Computed values

* Sr2GaNbO6 (I4/m), Sr vacancy: r2SCAN with HSE06 band edges (remark: further charges may be stable) unpaired electrons (charge +2) 0.00, unpaired electrons (charge -1) 1, unpaired electrons (charge -2) 0.00